1. orthorhombic CaCoRu2Si2 (space group Cmmm): r2SCAN unit cell volume (12 atoms) 183.6 Å³
2. B2Se3 (space group R-3c): rev-vdW-DF2 unit cell volume (hexagonal axes) 632.1 Å³, number of atoms in the cell 30
3. SnSi3O8 (space group P3): PBE cell volume (12 atoms) 215.3 Å³
4. SnPbGe2Si2 (space group P1): PBEsol volume of the conventional unit cell (Z = 1) 155.3 Å³
5. triclinic Cl4I2In2KY (space group P1): BEEF-vdW volume of the unit cell 397.2 Å³, number of formula units Z 1
6. tetragonal KNa2Se4V (space group I-42m): r2SCAN volume of the conventional unit cell 470.6 Å³, number of atoms in the cell 16
7. hexagonal CaGeMg (space group P63/mmc): SevenNet-0 (machine-learned potential) cell volume 140.0 Å³, number of atoms in the cell 6
8. BaPbMo2O6 (space group Fm-3m): r²SCAN+rVV10 unit cell volume 514.0 Å³, number of atoms in the cell 40, volume per atom 12.85 Å³
9. monoclinic Co3Fe8O16Zn (space group Cm): r²SCAN+U unit cell volume 595.3 Å³, number of formula units Z 2
10. monoclinic Ba4P (space group Cm): r²SCAN+rVV10 unit cell volume (Z = 2) 488.4 Å³
11. rhombohedral Ni7W6 (space group R-3m): r2SCAN unit cell volume (hexagonal axes) 494.8 Å³, number of atoms in the cell 39
12. trigonal AlCu2InO4 (space group P-3m1): PBE+U unit cell volume (8 atoms) 98.59 Å³
13. monoclinic As2Rh2SSe (space group Pm): MACE-MPA-0+D3(BJ) (machine-learned potential) conventional cell volume 104.9 Å³, number of formula units Z 1, volume per atom 17.48 Å³
14. rhombohedral Cd2MgSn2Te5 (space group R-3m): SevenNet-l3i5 (machine-learned potential) volume of the unit cell (hexagonal axes) 901.9 Å³, number of formula units Z 3, volume per atom 30.06 Å³
15. monoclinic Al5As3P2 (space group Cm): GFN1-xTB (tight binding) volume of the conventional unit cell (20 atoms) 429.7 Å³, volume per atom 21.48 Å³
16. orthorhombic Ge3Ta2W (space group Cmcm): PET-OMat-S (machine-learned potential) unit-cell volume (24 atoms) 420.2 Å³, volume per atom 17.51 Å³
17. tetragonal GeHf2O6 (space group I41/a): r2SCAN unit cell volume 766.8 Å³, number of formula units Z 8, volume per atom 10.65 Å³
18. trigonal ReSTe (space group P-3m1): PBE+D3(BJ) conventional cell volume 242.9 Å³, number of atoms in the cell 12, volume per atom 20.24 Å³
19. trigonal NbSTe3W (space group P3m1): rev-vdW-DF2 conventional cell volume (Z = 1) 143.7 Å³
20. orthorhombic GeSi3 (space group Pmma): PET-OMAD-S (machine-learned potential) unit-cell volume (8 atoms) 164.9 Å³, volume per atom 20.62 Å³
21. rhombohedral Cl6GdK3 (space group R-3): r²SCAN+rVV10 unit cell volume (hexagonal axes, Z = 3) 966.3 Å³
22. hexagonal O6Ru2Sr (space group P63/mcm): r2SCAN volume of the unit cell 248.6 Å³, number of atoms in the cell 18
23. β-selenium tetrachloride: optB86b-vdW conventional cell volume 2118 Å³, number of formula units Z 16
24. orthorhombic Mg2S2TeZn (space group Cmc21): PET-MAD-S 1.6+D3(BJ) (machine-learned potential) cell volume (Z = 4) 582.2 Å³